crystal	space group	case	theory	remark	result
ZrHfO4	Pc	(W_Hf + Si_Hf) complex, long-range-ordered alloy	HSE06 hybrid DFT	-	μ_spin(q = +3) 1 μB; μ_spin(q = +2) 0 μB; μ_spin(q = +1) 1 μB; μ_spin(q = 0) 2 μB; μ_spin(q = -1) 3 μB
β-Si3N4	-	(O_i + v_Si) complex	HSE06 hybrid DFT	v_Si–O_i(+2) can rearrange into a lower defect; v_Si–O_i can rearrange into a lower defect	μ_spin(q = +2) 0 μB